{"compound": "SrTe2O6", "space_group": "No. 149", "method": "r2SCAN", "mean Bader basin volume V_Bader of Sr [Å3]": 18.2, "mean Bader basin volume V_Bader of Te [Å3]": 11.9, "mean Bader basin volume V_Bader of O [Å3]": 16.1}
{"compound": "MnCu2LiCl6", "space_group": "No. 15", "method": "r2SCAN+U", "Cu 3d orbital occupancy per atom": 9.6, "Cu 3d-band center vs. EF (occupied states) [eV]": -1.46, "Mn 3d orbital occupancy per atom": 5.2, "Mn 3d-band center vs. EF (occupied states) [eV]": -3.47, "Cl 3p orbital occupancy per atom": 5.6, "Cl 3p-band center vs. EF (occupied states) [eV]": -3.22}